According to PBEsol, the indium gallium aluminum oxide In₃GaAl₄O₁₂ in R3 has a unit-cell volume (hexagonal axes) of 596.3 Å³ and a number of formula units Z of 3.

At the r2SCAN level, Ba2CoF6 in I4/mmm shows a unit-cell volume (Z = 2) of 270.9 Å³ and a volume per atom of 15.05 Å³.

At the PBEsol level, the Ni-Ag-Sn compound Ni₂AgSn₂ in P3m1 shows a unit-cell volume (5 atoms) of 83.19 Å³.

According to MACE-MPA-0 (machine-learned potential), the La-Ni-Al compound LaNi₂Al₅ in Immm has a unit-cell volume of 275.3 Å³ and a number of formula units Z of 2.